Calculated properties

When C13H10Cl2N2PtS (space group P-1) is calculated with r2SCAN+rVV10, the mean atoms-in-molecules (AIM) basin volume for N is 11.3 Å3, the mean atoms-in-molecules (AIM) basin volume for H is 6.5 Å3, the mean atoms-in-molecules (AIM) basin volume for Pt is 23.3 Å3, the mean atoms-in-molecules (AIM) basin volume for C is 10.1 Å3, the mean atoms-in-molecules (AIM) basin volume for S is 19.3 Å3 and the mean atoms-in-molecules (AIM) basin volume for Cl is 31.4 Å3.
We ran r2SCAN+rVV10 on S1 Te1 Tl4 (space group C2/c, monoclinic) and found that its mean atoms-in-molecules (AIM) basin volume for Tl is 30.2 Å3, its mean atoms-in-molecules (AIM) basin volume for Te is 39.6 Å3 and its mean atoms-in-molecules (AIM) basin volume for S is 26.1 Å3.